First-principles data

compound; symmetry; method; result
monoclinic rubidium tin oxide Rb5SnO3; C2/m; r2SCAN+rVV10; "unit-cell volume 1108 Å³; number of formula units Z 4; volume per atom 30.78 Å³"
orthorhombic ordered Rb0.5Li0.5TaO3; Amm2; MACE-MPA-0 (machine-learned potential); "cell volume V 263.7 Å³; number of atoms in the cell 20"
rhombohedral thorium aluminum carbide ThAl2C; R-3m; r2SCAN meta-GGA; "volume of the conventional unit cell (hexagonal axes, Z = 9) 705.1 Å³; volume per atom 19.59 Å³"
cubic intermetallic TiGa4; Im-3m; r2SCAN meta-GGA; "cell volume V 210.9 Å³; number of atoms in the cell 10"
orthorhombic W4TaZrHf2Si4; Amm2; MS-B86bl; "unit-cell volume 380.3 Å³; number of atoms in the cell 24; volume per atom 15.85 Å³"
orthorhombic barium dichloride; Pnma; PBEsol+D3(BJ); cell volume (12 atoms) 327.4 Å³
SnZn3S4; P4/mmm; rev-vdW-DF2; unit cell volume (8 atoms) 150.7 Å³
trigonal rubidium strontium thulium bromide RbSrTmBr6; P-31c; r2SCAN+rVV10; "cell volume V (18 atoms) 688.5 Å³; volume per atom 38.25 Å³"